Simulation summary

formula, symmetry, case, theory, result, experiment
Be₂O₄Si, Pc, -, "r2SCAN, quasi-harmonic to first order, at constant pressure, with the electrons' part, if any", heat capacity at constant pressure at 300 K by r2SCAN 95.9 J/(mol K), "Be2O4Si (phenacite, R-3): heat capacity 95.2 J/(mol K)"
IrMo₃Nb₄, Pmmm, -, PBEsol+DMFT, electronic heat capacity coefficient γ 13.280 mJ/(mol K²), -
Ga₄Ge₃PdSr₂, P4̄m2, -, r²SCAN, energy above hull 78 meV/atom; cohesive energy 3.53 eV/atom; states at Fermi level 0.29 per eV per atom; unenhanced Sommerfeld coefficient 6.8 mJ/(mol K²); density 6.11 g/cm³, -
AsSeSm, P4/nmm, -, r²SCAN, states at Fermi level 0.14 per eV per atom; unenhanced Sommerfeld coefficient 0.99 mJ/(mol K²); density 7.22 g/cm³, -
MgAgSb, I-4c2, -, "r2SCAN+rVV10, harmonic, at constant volume", harmonic heat capacity at 298 K by r2SCAN 72.0 J/(mol K), -
C₃Sc₃W, Cmcm, -, r²SCAN, energy above hull 52 meV/atom; cohesive energy 6.67 eV/atom; states at Fermi level 0.56 per eV per atom; unenhanced Sommerfeld coefficient 9.17 mJ/(mol K²); density 5.97 g/cm³; formation energy with spin-orbit coupling -0.533 eV/atom, -
BaIn₃Ir, Pnma, -, r²SCAN, energy above hull 23 meV/atom; cohesive energy 3.74 eV/atom; states at Fermi level 0.54 per eV per atom; unenhanced Sommerfeld coefficient 6.30 mJ/(mol K²); density 8.63 g/cm³; formation energy with spin-orbit coupling -0.468 eV/atom, -
BiPd₆Sr₁₂, Im3̄, -, r²SCAN, energy above hull 62 meV/atom; cohesive energy 3.07 eV/atom; states at Fermi level 0.60 per eV per atom; unenhanced Sommerfeld coefficient 27.0 mJ/(mol K²); density 4.79 g/cm³; formation energy with spin-orbit coupling -0.514 eV/atom, -
BiLa₁₂Si₆, Im3̄, -, r²SCAN, energy above hull 65 meV/atom; cohesive energy 4.73 eV/atom; states at Fermi level 0.85 per eV per atom; unenhanced Sommerfeld coefficient 38.2 mJ/(mol K²); density 5.82 g/cm³; formation energy with spin-orbit coupling -0.651 eV/atom, -
zinc-blende AlAs, F-43m, -, PET-OMAD-S (machine-learned potential), mean linear thermal expansion coefficient at 300 K 3.844 10⁻⁶/K; mean Grüneisen parameter at 300 K 0.484; heat capacity at constant pressure at 300 K 44.40 J/(mol K); entropy at 298.15 K 56.46 J/(mol K), "linear thermal expansion coefficient 5.2 10⁻⁶/K (sphalerite, 300 to 1100 K, mean, from lattice parameter data), Grüneisen parameter 0.66 (high-temperature value, thermal expansion), heat capacity 45.8 J/(mol K) (zincblende, single crystal), standard entropy 60.2 J/(mol K) (cubic, 298 K)"
CaCrO₇P₂, P2₁/c, element: Ca, "a learned potential, harmonic, on a structure that the potential relaxed and DFT didn't", ratio of the lowest phonon gap's upper edge to its lower (1 if there is no gap) by a learned potential 1.03; zero-point energy by a learned potential 92.4 meV per atom; vibrational entropy at 298 K by a learned potential 178 J/(mol K); mean frequency of Ca's vibrations by a learned potential 190 cm⁻¹, -
Ga₃Li₃Rh₂, R3m, -, r²SCAN, energy above hull 0.0 meV/atom; cohesive energy 3.58 eV/atom; states at Fermi level 0.34 per eV per atom; unenhanced Sommerfeld coefficient 6.40 mJ/(mol K²); density 6.73 g/cm³, -
MgCoCr4O8, F-43m, -, r2SCAN+U, isochoric heat capacity (50 K) 15 J/(mol K); isochoric heat capacity (100 K) 67 J/(mol K); isochoric heat capacity (200 K) 181 J/(mol K); isochoric heat capacity (298 K) 249 J/(mol K); isochoric heat capacity (600 K) 319 J/(mol K); isochoric heat capacity (1000 K) 337 J/(mol K), -
CrO₄Tm, I4₁22, -, r2SCAN+U, isochoric heat capacity (50 K) 18.6 J/(mol K); isochoric heat capacity (100 K) 52.2 J/(mol K); isochoric heat capacity (200 K) 92.4 J/(mol K); isochoric heat capacity (298 K) 112.2 J/(mol K); isochoric heat capacity (600 K) 136.8 J/(mol K); isochoric heat capacity (1000 K) 144.6 J/(mol K), -
CuPd₅ReTi, Immm, -, PBEsol+DMFT, electronic heat capacity coefficient γ 31.960 mJ/(mol K²), -
La2IrPd3Ga4, P-4m2, -, r²SCAN, energy above hull 3 meV/atom; cohesive energy 4.72 eV/atom; states at Fermi level 0.64 per eV per atom; unenhanced Sommerfeld coefficient 15.1 mJ/(mol K²); density 9.17 g/cm³; formation energy with spin-orbit coupling -0.852 eV/atom, -